{"compound": "Be₆ZnS₂Se₅", "space_group": "R3m", "method": "r2SCAN", "unit-cell volume (hexagonal axes) [Å³]": 720.4, "number of formula units Z": 3, "volume per atom [Å³]": 17.15}
{"compound": "Al₂Te₂ClBr", "space_group": "Cm", "method": "PET-OMAD-S+D3(BJ) (machine-learned potential)", "unit cell volume [Å³]": 343.0, "number of formula units Z": 2}